DFT results

We ran HSE06+BSE on lime (CaO) (-2.4% axial strain in the [110] direction) and found that its binding energy of the first direct exciton is 0.469 eV, its E<sub>opt</sub> (first bright exciton) is 5.141 eV and its n(589 nm) with excitonic effects is 2.018. In the lab, unstrained CaO (lime, Fm-3m) shows a refractive index of 1.838 (at 589 nm).
When GaIn<sub>4</sub>Ag<sub>3</sub>Ba<sub>2</sub> [#115] is calculated with r2SCAN, the reflectance (λ = 450 nm) is 49 %, the reflectance (λ = 550 nm) is 59 %, the reflectance (λ = 633 nm) is 67 % and the reflectance (λ = 650 nm) is 67 %.
We ran HSE06 on Al<sub>3</sub>Ru<sub>3</sub>WTi [#25] (remark: doubtful: it includes the strain energy of another functional's geometry) and found that its formation energy per atom is -0.38 eV per atom.
When holes in AgBS2 [I-42d] is calculated with r2SCAN + SOC, the thermoelectric power (TEP) at 900 K with doping of 1e+18 per cubic centimetre is 820 μV K⁻¹, the thermoelectric power (TEP) at 900 K with doping of 1e+19 per cubic centimetre is 622 μV K⁻¹, the thermoelectric power (TEP) at 900 K with doping of 1e+20 per cubic centimetre is 424 μV K⁻¹ and the thermoelectric power (TEP) at 900 K with doping of 1e+21 per cubic centimetre is 232 μV K⁻¹.
When Nb<sub>5</sub>Sc [#65] is calculated with r2SCAN, the d<sub>NN</sub>(Nb–Nb) is 2.73 Å and the Sc–Nb nearest-neighbor distance is 2.96 Å.
When YLiS<sub>2</sub> [#141] is calculated with LDA, the cell volume per atom is 19.2 Å3/atom.
We ran r2SCAN+rVV10 on Ra2AsBr [No. 166] and found that its EFG V<sub>zz</sub> (Ra) is 11.4 ×10²¹ V/m², its electric field gradient asymmetry η at the radium nucleus is 0.00, its EFG V<sub>zz</sub> (As) is 2.70 ×10²¹ V/m², its electric field gradient asymmetry η at the arsenic nucleus is 0.00, its As quadrupolar coupling constant C<sub>Q</sub> (absolute value) is 20.3 MHz and its highest-frequency As NQR line is 10.2 MHz.
We ran r2SCAN with HSE06 band edges on an O interstitial in SbP<sub>5</sub>O<sub>14</sub> [#62] and found that its charge-state transition level (0/+2) referenced to the VBM is 1.37 eV, its charge-state transition level (0/+2) under the CBM is 4.95 eV, its charge-state transition level (−2/0) referenced to the VBM is 1.54 eV and its charge-state transition level (−2/0) under the CBM is 4.79 eV.
We ran r2SCAN on a Co<sub>4</sub>Mn<sub>2</sub>Si(10-11) slab [#166] and found that its WF is 3.89 eV.
We ran r2SCAN on GaInN<sub>2</sub> [#122] and found that its electron density-of-states effective mass is 0.090 m0, its N<sub>c</sub> at 300 K is 6.8e+17 per cm³, its CB1–CB2 separation is 2.53 eV, its hole effective mass m<sub>p</sub>* is 0.94 m0, its m<sub>dh</sub>* is 1.5 m0 and its effective DOS N<sub>v</sub> (T = 300 K) is 4.8e+19 per cm³.
We ran r2SCAN + SOC on Mn<sub>2</sub>Se<sub>3</sub>S [#6] and found that its magneto-crystalline anisotropy energy density K<sub>MCA</sub> is 0.67 MJ/m³, its magneto-crystalline anisotropy energy E<sub>MCA</sub> is 0.25 meV per magnetic atom, its magnetic anisotropy field H<sub>K</sub> is 2.9 T, its hardness parameter κ is 1.59, its BH_max limit is 67 kJ/m³ and its spin part of the magnetisation is 0.58 T.
When Sr2LaTaN4 [Pmn21] is calculated with r2SCAN, the La 5d electron count per atom (filled states) is 1.7, the mean energy of the filled lanthanum 5d states measured from the valence band edge is -2.00 eV, the La 4f electron count per atom (filled states) is 0.2, the mean energy of the filled lanthanum 4f states measured from the valence band edge is -1.38 eV, the Ta 5d electron count per atom (filled states) is 3.1 and the mean energy of the filled tantalum 5d states measured from the valence band edge is -2.49 eV.
When AuCu<sub>6</sub>Pd<sub>5</sub> [#65] is calculated with r2SCAN, the real permittivity ε′ at 633 nm is -9.4 and the imaginary permittivity ε″ at 633 nm is 18.
When Al<sub>8</sub>AsP<sub>3</sub>Sb<sub>4</sub> [#5] is calculated with LAK, the calculated energy gap is 1.78 eV.
When ZnCdAsI [#160] is calculated with r2SCAN+rVV10, the distance to the convex hull is 49 meV atom⁻¹, the cohesion energy is 2.22 eV per atom, the ρ is 5.47 g cm⁻³ and the spin-orbit-corrected formation energy per atom is -0.329 eV per atom.
We ran r2SCAN on V6W5Ru [Immm] and found that its cell volume per atom is 14.2 Å3/atom.